DFT results

Ti4BN2 (space group No. 63); r2SCAN+D3(BJ); density of states N(E) averaged over approximately EF ± 0.4 eV 0.437 states/eV per atom
tantalum gallium silicide (Ta3GaSi) (space group No. 65); r2SCAN; formation energy -0.52 eV/atom
intermetallic AuZn5 (space group No. 189), -1.5% biaxial strain in the (0001) plane, other dimensions held; BEEF-vdW; density of states N(E) averaged over approximately EF ± 0.2 eV 0.250 states/eV per atom; E_strain 4.739 meV per atom; average of the two in-plane principal stresses (tension taken as positive) -3.034 GPa
BaMgS2 (space group P4/nmm); r2SCAN+SOC; spin-orbit-induced spin splitting in the valence band 0.00 meV; valence-band spin-splitting strength αv 0.00 eV Å; conduction band spin-splitting energy 0.00 meV; linear spin-splitting coefficient of the conduction band 0.00 eV Å